tetragonal sodium indium gallium selenide Na$_2$InGaSe$_4$ (I-4, #82) by r2SCAN meta-GGA => cell volume 454.4 Å³, number of atoms in the cell 16
monoclinic lithium thorium germanide Li$_2$ThGe$_2$ (P2$_1$/m, #11) by r2SCAN meta-GGA => unit cell volume 189.1 Å³, number of atoms in the cell 10, volume per atom 18.91 Å³